cubic PbS (100) deposited on rhombohedral CaPdF₆ (11-20) by r2SCAN+rVV10 with HSE06 band edges => valence band lineup (PbS measured from CaPdF₆) 3.92 eV
K2CdZrO4 (P2/m) by r2SCAN meta-GGA => E_hull 14 meV atom⁻¹, E_coh 4.80 eV atom⁻¹, calculated density 4.82 g/cm³
Zn₃PtSc₃Si₂ (P-62m) by r2SCAN meta-GGA => D(EF) with spin-orbit interaction 0.38 per eV per atom, atomization energy per atom with SOC 4.24 eV atom⁻¹
Im-3m Li(110) on Pmmn CuTe(001) by r2SCAN+rVV10 => W_sep 1.31 J/m2, shortest nearest-neighbour distance across the interface 2.67 Å, ΔΦ (Li relative to CuTe) -1.36 eV
Pd₂Ta₃ (I4/mmm) by r2SCAN meta-GGA (remark: metallic, and in good metals electrons carry most of the heat) => Wiedemann–Franz electronic thermal conductivity at 300 K 37 W/mK, Pugh's ductility index (B/G) 3.24, P-wave velocity VP 4.46 km/s, transverse elastic wave velocity vt 2.09 km/s, Debye-averaged speed of sound 2.35 km/s, Debye temperature TD 274 K, κph,min 0.74 W/mK
SrAs (P-62m) by r2SCAN+rVV10 => minimum As–As interatomic distance 2.50 Å, minimum Sr–As interatomic distance 3.13 Å
Al₆TiTa (Cmme), at 8 GPa by r2SCAN meta-GGA => atomic volume 14.8 Å^3/atom
C₁₄H₁₄O₇Zn (P2₁) by r2SCAN+rVV10 => modulus of elasticity in shear 8.7 GPa, modulus of elasticity in tension 22.9 GPa, ν 0.31, calculated density 1.81 g/cm³, bulk modulus B 16.9 GPa, universal anisotropy index (5G_V/GR + KV/KR − 6) 3.5
CsRb2CaCl5 (Immm) by r2SCAN+rVV10 shifted to the HSE06 gap => refractive index in the long-wavelength limit 1.58, high-frequency dielectric constant 2.51, refractive index n (λ = 589 nm) 1.60, zero-frequency electronic birefringence Δn(0) 0.011, birefringence Δn at 589 nm 0.011, Abbe number Vd 48
Ni₁₂NbTi₃ (P4/mmm) by r2SCAN meta-GGA => titanium 3d occupation number per atom 2.9, occupied Ti 3d band center relative to the Fermi level -3.45 eV, niobium 4d occupation number per atom 4.4, occupied Nb 4d band center relative to the Fermi level -4.05 eV, nickel 3d occupation number per atom 8.8, occupied Ni 3d band center relative to the Fermi level -2.88 eV
C₁₅H₁₄Br₂O₄ (P-1) by r2SCAN + spin-orbit coupling => energy separation of the spin-split valence bands 0.00 meV, valence-band spin-splitting coefficient α 0.00 eV Å, spin splitting ΔCB 0.00 meV, conduction-band spin-splitting coefficient α 0.00 eV Å
In₂Zn₂Mg₂Sr (R-3m) by r2SCAN meta-GGA => average interband ε₂ between 800 and 2500 nm 22
CuCaP₂O₇ (P2₁/c) by r2SCAN meta-GGA => cV(298 K) 0.652 J g⁻¹ K⁻¹
Mo₅Mn₄Ta (P4/mmm) by DFT-LDA => total magnetic moment per atom 0.41 μB per atom
In₂RhLa₈ (C2/m) by r2SCAN meta-GGA => modulus of elasticity in shear 14.9 GPa, modulus of elasticity in tension 40.0 GPa, ν 0.34, calculated density 6.88 g/cm³, bulk modulus B 41.8 GPa, universal anisotropy index (5G_V/GR + KV/KR − 6) 1.0
α-Ga₂O₃ (R-3c) by r2SCANh => calculated minimum direct energy gap 4.83 eV, calculated density 6.52 g/cm³, energy relative to competing phases 18 meV atom⁻¹ [experimental value: smallest direct gap 5.32 eV (corundum), density 6.44 g/cm³ (α, X-ray density)]
amorphous Mo46Ni27W27 by r2SCAN meta-GGA (remark: a learned potential made the glass) => harmonic vibrational heat capacity per unit mass at 100 K 0.144 J g⁻¹ K⁻¹, harmonic vibrational heat capacity per unit mass at 150 K 0.181 J g⁻¹ K⁻¹, harmonic vibrational heat capacity per unit mass at 200 K 0.199 J g⁻¹ K⁻¹, harmonic vibrational heat capacity per unit mass at 250 K 0.209 J g⁻¹ K⁻¹, harmonic vibrational heat capacity per unit mass at 300 K 0.214 J g⁻¹ K⁻¹, harmonic vibrational heat capacity per unit mass at 400 K 0.220 J g⁻¹ K⁻¹
GaAs, Mn interstitial migration, singly positive, unpaired electrons: 4 by HSE06 hybrid DFT => three-dimensional migration energy 0.33 eV
RbCoHfS3 (P21/m) by r2SCAN meta-GGA => Rb-site Vzz -4.54 ×10²¹ V/m², EFG asymmetry (Rb) 0.68, magnitude of CQ(Rb) 14.7 MHz, highest-frequency Rb NQR line 7.86 MHz, Co-site Vzz 2.00 ×10²¹ V/m², EFG asymmetry (Co) 0.29
CdSnBe2Te4 (C2) by DFT (PBEsol) (remark: doubtful: the gap is so narrow that the bands may be inverted) => directionally averaged hole effective mass (harmonic mean) 0.343 m_0
CuIr₂Ta₉ (P-3c1), (11-20) face by r2SCAN meta-GGA => E_surf 3.09 J/m2
Fe₁₂Pr₂P₇ (P3) by r2SCAN meta-GGA => formation enthalpy -0.49 eV atom⁻¹
PbZnCu₂S₄ (I-42m) by r2SCAN meta-GGA => density of electronic states g(E) within roughly 0.2 eV on either side of the Fermi level 0.265 states/eV per atom
Pt₂IrMg₇ (P3m1) by r2SCAN meta-GGA => formation enthalpy -0.52 eV atom⁻¹
Ni₂LaSrAs₂ (P-3m1) by r2SCAN meta-GGA => reflectance at 450 nm 31 %, reflectance at 550 nm 39 %, reflectance at 633 nm 47 %, reflectance at 650 nm 46 %
ordered Ga₀.₅Al₀.₅S (Pnma) by DD-r2SCANH => calculated energy band gap 2.21 eV
RuCuCsF₆ (C2/c) by r2SCAN meta-GGA => splitting between the top valence band and the next same-spin band 0.15 eV
H4MnAs3NS6 (R3) by DFT (PBEsol) (remark: doubtful) => electron effective mass m* 0.85 m_0
SnCrSe₃ (P2₁/m) by r2SCAN + spin-orbit coupling => Sn orbital magnetic moment (spin quantization axis along b) -0.002 μ_B
Li2Ba2SbBi (P-6m2), (11-20) surface, 12.3 Å film by r2SCAN meta-GGA => E_surf 0.68 J/m2
Au2HgSnS2Te2 (Fmm2) by PBEsol+D3(BJ) => atomic volume 27.0 Å^3/atom
Mg₃TeSe₂ (Cc) by Boltzmann equation in r2SCAN+rVV10 => proportion of κL due to wave-like phonon tunnelling at 300 K (Boltzmann equation, r2SCAN) 1.19 %, κL anisotropy (max/min) at 300 K from the r²SCAN phonon BTE 1.17, smallest eigenvalue of the κL tensor at 300 K (r2SCAN-BTE) 8.75 W/mK, r2SCAN Boltzmann-equation mean phonon linewidth relative to frequency at 300 K 0.71 %, orientation-averaged phonon thermal conductivity at 300 K from r²SCAN Boltzmann transport calculations 9.67 W/mK